First-principles data

With r²SCAN+rVV10, we obtain for C₁₀H₁₂N₂O₂S (P-1) a principal component of the electric field gradient at the sulfur site of 20.8 ×10²¹ V/m², an asymmetry parameter of the electric field gradient at S of 0.74, a magnitude of the S quadrupole coupling constant of 34.9 MHz and a highest-frequency S NQR line of 18.9 MHz.

Calculations on Nb₄Ti₂C₃Sb₃ (C2/c) with DFT (r2SCAN) yield a principal component of the electric field gradient at the titanium site of 0.96 ×10²¹ V/m², an asymmetry parameter of the electric field gradient at Ti of 0.06, a magnitude of the Ti quadrupole coupling constant of 5.71 MHz and a highest-frequency Ti NQR line of 1.22 MHz.

Calculations on RhLa (P6₃/mmc) with DFT (r2SCAN) yield a principal component of the electric field gradient at the lanthanum site of 7.67 ×10²¹ V/m², an asymmetry parameter of the electric field gradient at La of 0.00, a magnitude of the La quadrupole coupling constant of 38.2 MHz, a highest-frequency La NQR line of 8.19 MHz, a principal component of the electric field gradient at the rhodium site of -15.4 ×10²¹ V/m² and an asymmetry parameter of the electric field gradient at Rh of 0.00.

Calculations on BaCa2MoN4 (Pbca) with DFT (r2SCAN) yield a principal component of the electric field gradient at the barium site of 8.02 ×10²¹ V/m², an asymmetry parameter of the electric field gradient at Ba of 0.95, a magnitude of the Ba quadrupole coupling constant of 45.8 MHz, a highest-frequency Ba NQR line of 26.1 MHz, a principal component of the electric field gradient at the molybdenum site of 2.82 ×10²¹ V/m² and an asymmetry parameter of the electric field gradient at Mo of 0.37.